formula, space group, theory, result
ordered Hf0.5Zr0.5GeSb, Imma, PET-OMAD-S (machine-learned potential), conventional cell volume (24 atoms) 489.3 Å³
PaO2F, P-3m1, PBE, conventional cell volume 57.04 Å³; number of atoms in the cell 4
MnFeAl2Sn2, P-4m2, PET-OMat-S (machine-learned potential), conventional cell volume (6 atoms) 103.3 Å³
V2CO, P63/mmc, HSE06, conventional cell volume 71.68 Å³; number of atoms in the cell 8; volume per atom 8.960 Å³
β-Ga2Se3, Cc, PET-OMAD-S (machine-learned potential), conventional cell volume 486.5 Å³; number of atoms in the cell 20; volume per atom 24.33 Å³
B2 SrCd, -, r2SCAN, conventional cell volume 65.99 Å³; number of formula units Z 1; volume per atom 33.00 Å³
Mg3FeTe4, P-4m2, MACE-MPA-0 (machine-learned potential), conventional cell volume 263.6 Å³; number of atoms in the cell 8
CsFe2P2, I4/mmm, PBEsol, conventional cell volume 196.7 Å³; number of formula units Z 2
Pb2CrWO6, Fm-3m, r2SCAN, conventional cell volume 494.3 Å³; number of atoms in the cell 40
Ba4Zr3SnO12, Im-3m, LDA, conventional cell volume 569.5 Å³; number of formula units Z 2
CsK, P-6m2, PBE, conventional cell volume 188.5 Å³; number of formula units Z 1
V4Ru6ZnIn, I4/mmm, r²SCAN+rVV10, conventional cell volume 330.8 Å³; number of atoms in the cell 24